Computed values

Compound	Symmetry	Theory	Longest distance from H to its first shell of neighbours [Å]
GeH3Cl	Cmc21	HSE06+D3	1.515